Simulation summary

hexagonal gadolinium(III) oxide(0001) surface, film 11.9 angstroms in thickness by DFT (PBE) → surface energy 0.7 J/m2
ScTi10As12(0001) surface (P3m1) by r2SCAN meta-GGA → surface energy 0.7 J/m2
TaTiC2(110) surface (P4/mmm), film 4.4 angstroms in thickness by DFT (PBE) (remark: doubtful: it includes the strain energy of another functional's geometry) → surface energy 1.7 J/m2
Ca2MgIr2 (Immm), (001) surface by r2SCAN meta-GGA → surface energy 0.9 J/m2
In3PAsSb (Imm2), (100) surface, 11.1 Å film by DFT (PBE) → surface energy 0.4 J/m2
tetragonal LaC2 (I4/mmm), (110) surface, 11.0 Å film by optB88-vdW (remark: doubtful: it includes the strain energy of another functional's geometry) → surface energy 0.9 J/m2
rock salt zirconium mononitride(001) surface, film 11.4 angstroms in thickness by r2SCAN meta-GGA → surface energy 1.5 J/m2
Li2MgPb (Fm-3m), (111) surface by r2SCAN meta-GGA → surface energy 0.6 J/m2
Li2AuSn(331) surface (F-43m) by DFT (PBE) → surface energy 0.7 J/m2
Heusler Co2MnSi(110) surface, film 7.9 angstroms in thickness by SevenNet-l3i5 (machine-learned potential) → surface energy 1.8 J/m2
Y2Ag(010) surface (Pnma) by r2SCAN meta-GGA → surface energy 1.1 J/m2
K3W2Co4As6(001) surface (I4/mmm), alternative termination, non-spin-polarized by r2SCAN meta-GGA → surface energy 0.6 J/m2